DFT results

RaBa3(PF6)8 (space group Amm2, orthorhombic) | HSE06+D3 | unit-cell volume 1766 Å³ | number of formula units Z 2
InGa6As6Sb (space group R3m, rhombohedral) | r2SCAN | cell volume V (hexagonal axes) 1026 Å³ | number of formula units Z 3 | volume per atom 24.42 Å³